DFT results

α-Mg3Bi2 in P-3m1 / r²SCAN+rVV10 / V/N 27.6 Å³/atom